Simulation summary

crystal & symmetry & system & functional & remark & result & measured \\
\hline
Pt₄Pd₃In intermetallic & I4/mmm, No. 139 & on the lattice of Pt4Pd3Al & r2SCAN & - & lowest ω_opt(Γ) (< 0 if imaginary) 82.52 cm-1 & - \\
ZnCr2O4 & Fd-3m & - & PBE+D3 & - & highest phonon frequency as q → 0 including the nonanalytic term 662 cm-1 & - \\
Ni₄Pt₃ intermetallic & I4/mmm, No. 139 & - & r2SCAN & - & reflectivity for light of wavelength 450 nm 63 %; reflectivity for light of wavelength 550 nm 68 %; reflectivity for light of wavelength 633 nm 73 %; reflectivity for light of wavelength 650 nm 74 % & - \\
TaC(100)/Ba₂ZrS₄(001) & - & - & r2SCAN+rVV10 & - & shortest nearest-neighbour distance across the interface 2.81 Å; dipole potential step across the interface 0.20 eV & - \\
amorphous B₂O₃–SiO₂–Li₂O (56.8 mol% B₂O₃, 30.5 mol% SiO₂, 12.7 mol% Li₂O) & - & - & r2SCAN+rVV10 & a learned potential made the glass & material density 2.068 g/cc; modulus of elasticity 39.293 GPa; mean cationic coordination number ⟨CN⟩ 3.406; average bond distance 1.539 Å; formation energy per atom -2.607 eV per atom & - \\
MgNi₄Zn₃ intermetallic & P4/mmm, No. 123 & - & MACE-MPA-0 (machine-learned potential) & - & volume 12.5 Å^3/atom & - \\
amorphous TiO₂–Nb₂O₅ (75.8 mol% TiO₂, 24.2 mol% Nb₂O₅) & - & - & r2SCAN+rVV10 & a learned potential made the glass & mean Born charge of Nb 6.44 e; mean Born charge of O -2.62 e; mean Born charge of Ti 5.29 e & - \\
Sc₂Mg₃Zn₂ intermetallic & Cmmm, No. 65 & - & r2SCAN & - & largest magnetic moment from the spin density integrated over an atomic sphere 0.26 Bohr magnetons & - \\
KTaP2 & I-42d & - & r2SCAN & - & calculated band gap 0.90 eV & - \\
yttrium chromium neptunium oxide YCrNpO₆ & P-31c, No. 163 & - & r2SCAN & - & calculated smallest direct gap 1.52 eV; calculated electronic band gap E_g with SOC included 1.24 eV & - \\
Zr₂CN & Pmmm, No. 47 & 3 + 3 superlattice & PET-MAD-S 1.6 (machine-learned potential) & - & volume 12.7 Å^3/atom & - \\
LiGaO2 & Pnma & - & r2SCAN+U & - & D_calc 4.51 g/cc & LiGaO2 (orthorhombic, class 2mm, Pna21): density = 4.19 g/cm³ \\
ScGa7N8 & Cm & - & r2SCAN & - & calculated band gap 2.57 eV & - \\
InGa3As4 & Pmm2 & +1% biaxial strain in the (010) plane & GFN1-xTB (tight binding) & - & lowest ω_opt(Γ) (< 0 if imaginary) 39.57 cm-1 & - \\
hafnium platinum germanide HfPtGe & Pnma, No. 62 & +1.5% biaxial strain in the (010) plane & HSE12s & - & calculated band gap 0.00 eV & - \\
lutetium titanium oxide Lu₂TiO₅ & Ama2, No. 40 & - & r2SCAN & - & self-trapped electron level depth 1.72 eV; energy gain on self-trapping of an excess electron 0.78 eV; electron self-trapping energy at a metal or metalloid site 0.78 eV & - \\